TiSn₃O₈ (Immm, #71) | r2SCAN | highest longitudinal-optic (LO) polar mode frequency: 774 1/cm
ZnBeTe₂ (Pmn2₁, #31), Teᵢ | r2SCAN+rVV10 with HSE06 band edges | (-/0) level relative to the valence band maximum: 2.00 eV | (-/0) level's depth below the conduction band minimum: 0.57 eV | (2-/-) level relative to the valence band maximum: 2.05 eV | (2-/-) level's depth below the conduction band minimum: 0.52 eV
Mg2LaTaO6 (R-3), +3% uniaxial strain along [11-20] | HSE06 (remark: doubtful: two programs disagree under PBEsol) | me*: 0.84 mₑ
Ca₂LaRuO₆ (P1̄, #2) | r2SCAN (remark: without LO-TO splitting) | ω_max(Γ): 698 1/cm
LiCu₅Br₆ (P3m1, #156) | r2SCAN+rVV10 shifted to the HSE06 gap | refractive index extrapolated to infinite wavelength: 2.03 | ε_inf: 4.11 | n at 589 nm: 2.09 | long-wavelength birefringence: 0.026 | birefringence (λ = 589 nm): 0.030 | direct absorption edge (α = 1 μm⁻¹): 2.97 eV
YHf₂N₃ (P3̄m1, #164) | r2SCAN | superconducting gap parameter Δ: 0.68 meV | relative spread of the superconducting gap: 42 % | London penetration length: 36 nm | SC coherence length (ξ): 180 nm | γ (with electron-phonon mass enhancement): 5.6 mJ/(K² mol of formula units) | N(EF) for both spins: 0.25 per eV per atom
BaAgZnO₃ (P2₁/c, #14) | r2SCAN | atomic volume: 16.3 A^3/atom
antiperovskite Mn₃CuN(111) | r2SCAN | vacuum work function: 4.64 eV
Ba₂SrSeO₆ (Fm3̄m, #225) | r2SCAN | theoretical electronic band gap: 3.40 eV
Mg7Si4O14(OH)2 (C2) | r2SCAN0 | theoretical minimum direct band gap: 7.87 eV
Ac₂AsH₂Cl (P3̄m1, #164) | r2SCAN | number of electrons in occupied 6d states per Ac atom: 1.8 | actinium 6d band centre (filled states only, valence band top at zero): -2.38 eV | number of electrons in occupied 5f states per Ac atom: 0.4 | actinium 5f band centre (filled states only, valence band top at zero): -1.95 eV | number of electrons in occupied 4s states per As atom: 1.4 | arsenic 4s band centre (filled states only, valence band top at zero): -8.71 eV
GdRuO₄ (C2/c, #15), at 600 K | r2SCAN | frequency at which the normalised accumulated lattice thermal conductivity reaches 50%: 65 1/cm | frequency at which the normalised accumulated lattice thermal conductivity reaches 90%: 358 1/cm